DFT results

Calculations on Ta₃Mn₇FeAl (No. 156) with SevenNet-0 (machine-learned potential) yield a unit cell volume (12 atoms) of 154.6 Å³.
With HISS, we obtain for NaRhS₂ (No. 166) a unit cell volume (hexagonal axes, Z = 3) of 210.0 Å³.
Calculations on Rb₄PbO₄ (No. 2) with DFT (r2SCAN) yield a volume of the unit cell (18 atoms) of 421.6 Å³.
Calculations on Zr3MoN5 (P21/m) with hybrid DFT (HSE06) yield a unit cell volume (Z = 4) of 418.3 Å³.
With SCAN0, we obtain for Na₂Zn₂AsP (No. 115) a unit cell volume of 115.1 Å³ and a number of formula units Z of 1.
Calculations on Na2SrAs2 (I4/mmm) with HSEsol yield a cell volume V (Z = 2) of 248.1 Å³ and a volume per atom of 24.81 Å³.
With optB88-vdW, we obtain for AlInS₂Se (No. 9) a conventional cell volume of 550.4 Å³ and a number of formula units Z of 4.
With DFT (r2SCAN), we obtain for Ru4Pt (P-3m1) a unit cell volume of 139.3 Å³ and a number of atoms in the cell of 10.
With DFT (PBE), we obtain for Cs2ThCl6 (P-3m1) a unit-cell volume of 328.9 Å³ and a number of atoms in the cell of 9.
Calculations on Cd₃SnSe₂Te₂ (No. 42) with hybrid DFT (HSE06) yield a cell volume of 866.8 Å³ and a number of atoms in the cell of 32.
Calculations on LiCu₂Sn (No. 194) with DFT (r2SCAN) yield a unit cell volume of 119.8 Å³ and a number of atoms in the cell of 8.
Calculations on ZrTiC (No. 160) with SevenNet-l3i5 (machine-learned potential) yield a unit cell volume (hexagonal axes, Z = 12) of 572.1 Å³.
With hybrid DFT (HSE06), we obtain for LiYTeS (No. 160) a conventional cell volume (hexagonal axes) of 290.6 Å³ and a number of atoms in the cell of 12.
Calculations on CaGdAgS₃ (No. 15) with r2SCAN+rVV10 yield a conventional cell volume (24 atoms) of 532.3 Å³.
With DFT (r2SCAN), we obtain for Ba₈Sr₈Ca₈Mo₇SeO₄₈ (No. 216) a volume of the unit cell (Z = 4) of 4566 Å³ and a volume per atom of 14.27 Å³.
With DFT (PBEsol), we obtain for NbMo₆Se₈ (No. 1) a volume of the conventional unit cell (Z = 1) of 300.6 Å³.
Calculations on FeI2 (P-3m1) with B3LYP (remark: it relaxed far from the starting structure) yield a unit cell volume of 149.6 Å³ and a number of formula units Z of 1.
With DFT (r2SCAN), we obtain for orthorhombic tridymite (silica) (No. 20) a cell volume (Z = 8) of 357.1 Å³ and a volume per atom of 14.88 Å³.
With r2SCAN+U, we obtain for Na₂Li₂CoTeO₆ (No. 5) a volume of the conventional unit cell of 251.3 Å³, a number of atoms in the cell of 24 and a volume per atom of 10.47 Å³.
Calculations on LuScZnIn (No. 139) with DFT (PBEsol) yield a cell volume (16 atoms) of 333.8 Å³.
With DFT (PBEsol), we obtain for barium metaniobate (No. 55) a conventional cell volume of 246.0 Å³ and a number of formula units Z of 2.
With DFT (r2SCAN), we obtain for Lu₆Co₂₂P (No. 225) a unit cell volume (116 atoms) of 1568 Å³.
Calculations on Ag₃TaTe₄ (No. 215) with DFT (r2SCAN) yield a cell volume (8 atoms) of 268.0 Å³.
With WC, we obtain for defect chalcopyrite mercury gallium selenide a cell volume V (Z = 2) of 363.7 Å³.
Calculations on PtNi2Zn (I-4m2) with DFT (LDA) yield a unit cell volume (Z = 2) of 95.31 Å³.
With WC, we obtain for paraelectric lithium niobate a unit-cell volume (hexagonal axes) of 320.8 Å³, a number of atoms in the cell of 30 and a volume per atom of 10.69 Å³.
Calculations on PbO (Pmn21) with PBE+D3(BJ) yield a conventional cell volume (Z = 2) of 75.52 Å³ and a volume per atom of 18.88 Å³.
Calculations on Sc₄SbS₂ (No. 63) with DFT (r2SCAN) yield a cell volume (28 atoms) of 571.6 Å³.
With rev-vdW-DF2, we obtain for lead sulfide (No. 186) a volume of the conventional unit cell of 235.7 Å³, a number of formula units Z of 4 and a volume per atom of 29.46 Å³.
With EAM (force field), we obtain for TiTaNi₃Al₃ (No. 160) a unit cell volume (hexagonal axes) of 354.2 Å³ and a number of atoms in the cell of 24.
Calculations on cesium niobate (No. 99) with MACE-MPA-0 (machine-learned potential) yield a cell volume of 96.34 Å³, a number of formula units Z of 1 and a volume per atom of 19.27 Å³.
Calculations on Pd₂SiGe₂ (No. 8) with PET-OMat-S (machine-learned potential) yield a unit cell volume of 362.8 Å³ and a number of formula units Z of 4.